Computed values

CeScSb (space group I4/mmm); r²SCAN; cell volume V 339.7 Å³; number of atoms in the cell 12